At the PBEsol with spin–orbit coupling level, YPt5Al2 (space group I4/mmm) shows a superconducting temperature at other mu star (0.10) of 0.00 K and a superconducting temperature at other mu star (0.16) of 0.00 K.
According to r²SCAN, NiIr8 (space group I4/mmm) has a superconducting temperature at other mu star (0.10) of 1.7 K and a superconducting temperature at other mu star (0.16) of 0.41 K.
At the r²SCAN level, Ca2Pt3Si (space group R-3m) shows a superconducting temperature at other mu star (0.10) of 1.5 K and a superconducting temperature at other mu star (0.16) of 0.38 K.
At the r²SCAN level, LuCuIn (space group P-62m) shows a superconducting temperature at other mu star (0.10) of 0.00 K and a superconducting temperature at other mu star (0.16) of 0.00 K.